DFT results

DFT (LDA) gives CaAuAgSi2 (F222, orthorhombic) a calculated electronic band gap of 0.00 eV. DFT (r2SCAN) gives LaIr12B6 (R-3m, rhombohedral) a calculated electronic band gap of 0.00 eV.